{"compound": "TiRuRhGa", "space_group": "F-43m, no. 216", "method": "DFT-r2SCAN", "mean on site force constant (Ti) [N/m]": 183, "mean on site force constant (Ru) [N/m]": 225, "mean on site force constant (Rh) [N/m]": 206, "mean on site force constant (Ga) [N/m]": 158}
{"compound": "ordered Ba0.5Sr0.5Ir", "space_group": "Amm2, no. 38", "method": "DFT-r2SCAN", "absorption of a small sphere in water (400 to 700 nm) [μm²/μm³]": 12, "absorption of a small sphere in water (700 to 1350 nm) [μm²/μm³]": 7.1}